Simulation summary

- hexagonal Cs3Y2I9 [P63/mmc, no. 194]: r2SCAN+rVV10 energy spacing of the two uppermost valence bands 0.00 eV
- monoclinic Ba3Zn2P4 [C2/m, no. 12]: r2SCAN+rVV10 elastic stiffness C44 39.6 GPa, elastic stiffness C55 33.5 GPa, elastic stiffness C66 29.1 GPa, elastic stiffness C15 4.3 GPa, elastic stiffness C25 1.7 GPa, elastic stiffness C35 4.5 GPa
- tetragonal PdSe (palladium monoselenide) [P42/mmc, no. 131]: r2SCAN average QTAIM atomic volume of Pd 20.9 Å³, average QTAIM atomic volume of Se 22.8 Å³
- tetragonal Nb2CrB2 [P4/mbm, no. 127], neutral niobium monovacancy, Nb-rich: r2SCAN formation energy before geometry optimization 5.63 eV
- orthorhombic La3Co2Ga2 [Immm, no. 71]: r2SCAN ⟨q_Bader⟩(La) 1.24 e, ⟨q_Bader⟩(Co) -0.77 e, ⟨q_Bader⟩(Ga) -1.09 e
- rocksalt manganous oxide [Fm-3m, no. 225]: r2SCAN+U largest sphere-integrated spin magnetic moment 4.25 μ_B; vs measured: ordered moment 4.58 μB (for Mn)
- Zr0.8Zn0.2 glass: r2SCAN (remark: a learned potential made the glass) gravimetric density 6.665 g/cm3, mean coordination number ⟨r⟩ 12.14, mean bond distance 3.118 angstrom, E_form -0.008 eV per atom
- orthorhombic NaDyF4 [Pnma, no. 62]: r2SCAN r2SCAN Boltzmann-transport lattice thermal conductivity κ_l along the best-conducting direction at 300 K 3.02 W m-1 K-1